HSE06 predicts that LiNO₃(0001) (R-3c, no. 167) (outermost layer a half-occupied layer of Li, subsurface NO₃, from the bulk band edges) has a surface ionization energy of 7.67 eV.
HSE06 predicts that Ba₂SeF₂ (Fddd, no. 70) has a calculated least direct gap of 3.74 eV and a calculated band gap with spin-orbit coupling of 3.61 eV.
r²SCAN+rVV10 gives Cs₂Au₂P₂S₆ (C2/m, no. 12) an electrons per atom (filled shells, Cs 5p) of 6.0, a band centre from the valence band top (filled shells, Cs 5p) of -7.29 eV, an electrons per atom (filled shells, Au 5d) of 9.6, a band centre from the valence band top (filled shells, Au 5d) of -2.89 eV, an electrons per atom (filled shells, P 3p) of 2.9 and an electrons per atom (filled shells, S 3p) of 4.6.
r2SCAN predicts that CsRb₂PtO₄ (Immm, no. 71) has a sizes of spin moments (with spin-orbit coupling, Pt) of 0.83 μB and a sizes of spin moments (with spin-orbit coupling, O) of 0.38 μB.
r2SCAN gives AgPdO₂ (I4₁22, no. 98) a field gradient Vzz (Ag) of -6.31 ×10²¹ V/m², a field gradient's asymmetry (Ag) of 0.89, a field gradient Vzz (O) of 3.35 ×10²¹ V/m², a field gradient's asymmetry (O) of 0.57, a quadrupole coupling size (O) of 2.07 MHz and a highest NQR line (O) of 0.588 MHz.
r²SCAN+rVV10 shifted to the HSE06 gap predicts that Li₂S₂O₆·2H₂O (Pnma, no. 62) has a refractive index at 589 nm (along a) of 1.63, a refractive index at 589 nm (along b) of 1.65 and a refractive index at 589 nm (along c) of 1.66. Experimentally, Li2S2O6(H2O)2 (phase not stated) has a refractive index of 1.5788 (at 589 nm, greatest principal value, 298 K).
r2SCAN gives RuB (Immm, no. 71) (remark: without LO-TO splitting) a highest zone-center phonon frequency of 797 cm-1.
r2SCAN predicts that Zr2Co3Si5 (Ibam) has an electrons per atom (filled shells, Zr 4d) of 3.2, a band centre from the Fermi level (filled shells, Zr 4d) of -2.95 eV, an electrons per atom (filled shells, Co 3d) of 8.1, a band centre from the Fermi level (filled shells, Co 3d) of -2.29 eV, an electrons per atom (filled shells, Si 3p) of 2.9 and a band centre from the Fermi level (filled shells, Si 3p) of -4.53 eV.
HSE06 predicts that Au₂ZrP₂ (P-3m1, no. 164) has a lowest optical phonon at the zone centre (negative if imaginary) of 53.38 cm⁻¹.
r2SCAN gives Ag₃Au₇(100) (C2/m, no. 12) a surface energy of 1.04 J/m2.
r²SCAN+rVV10 gives Tl₃Bi₂NpTe₆ (C2/m, no. 12) an energy above hull of 8 meV/atom, a cohesive energy of 3.24 eV/atom, a density of 8.00 g/cm³ and a formation energy with spin-orbit coupling of -0.474 eV/atom.
r²SCAN and r²SCAN+rVV10 predicts that NH₄BAsO₄F (Cc, no. 9) has a largest Pockels coefficient of 2.38 pm/V, a largest n3r of 9.26 pm/V and a largest n3r over the permittivity along the field of 1.79 pm/V.
r2SCAN predicts that LaY₂InC (P4/mmm, no. 123) has a shear modulus of 55.3 GPa, a Young's modulus of 132 GPa, a Poisson ratio of 0.19, a density of 5.73 g/cm³, a hydrostatic bulk modulus of 71.7 GPa and a universal anisotropy index of 0.11.
r2SCAN gives YBi2SbO8 (Cmmm) (remark: metallic, and in good metals electrons carry most of the heat) a bulk over shear modulus of 2.33, a longitudinal sound speed of 5.74 km/s, a transverse sound speed of 3.00 km/s, a mean sound speed of 3.35 km/s, a Debye temperature of 412 K and a minimum lattice thermal conductivity of 1.1 W/(m K).
r2SCAN predicts that FeNiZn2 (P4/mmm) has a site moments (Fe) of 2.80 μB, a site moments (Ni) of -0.11 μB and a site moments (Zn) of -0.03 μB.
r2SCAN predicts that IrCo₂CuAl₄ (R-3m, no. 166) has a density of states within about 0.2 eV of the Fermi level of 0.608 states/eV per atom.
PBEsol+DMFT predicts that HfNi₄Ga (Cmmm, no. 65) has a largest lasting moment of a d shell in the paramagnet of 0.065 μB, a largest instantaneous moment of a d shell of 1.019 μB and a mass enhancement of the quasiparticles of 1.306.
r²SCAN+rVV10 gives C₁₀H₁₃AgO₂S₂ (P-1, no. 2) a bulk modulus of 11 GPa.
r²SCAN+rVV10 gives amorphous 49.3In₂O₃·32.8SiO₂·17.9GeO₂ (remark: a learned potential made the glass) a density of 5.566 g/cm³, a Young's modulus of 91.9 GPa, a mean coordination of the cations of 5.11, a mean bond length of 2.028 Å and a formation energy of -2.06 eV/atom.
HSE06 gives Cr₃BO₆ (Pnma, no. 62) an electronic permittivity of 4.53, a refractive index of 2.13, a birefringence of 0.053, a reflectance below the gap of 0.130 and an electronic polarisability of 11.9 Å³ per formula unit.
r²SCAN+rVV10 predicts that C₈H₁₂O₈Si (P-42₁c, no. 114) has an energy above hull of 179 meV/atom, a cohesive energy of 4.84 eV/atom and a density of 1.60 g/cm³.
LDA predicts that SnGe₅P₆ (Cm, no. 8) (3 GPa) has a density of states within about 0.4 eV of the Fermi level of 0.101 states/eV per atom.
r²SCAN+rVV10 gives C₁₂H₉Cl₃N₂Sn (P-1, no. 2) an energy above hull of 290 meV/atom, a cohesive energy of 4.94 eV/atom, a density of 1.99 g/cm³ and a formation energy with spin-orbit coupling of -0.102 eV/atom.
r2SCAN predicts that Sr₂RhNbO₆ (Fm-3m, no. 225) has a bulk modulus of 186 GPa.